Calculated properties

crystal, symmetry, system, method, "mean width of the phonons, as a share of their frequency, at 300 K by the Boltzmann equation in r2SCAN [%]", share of the lattice thermal conductivity that is tunnelling between modes at 300 K by the Boltzmann equation in r2SCAN [%]
Be15ZnO16, No. 115, temperature: 300, Boltzmann equation in r2SCAN, 0.25, 1.11